DFT results

triclinic NiAg2TeO5 (space group P-1) by r²SCAN+U => formation energy -0.81 eV per atom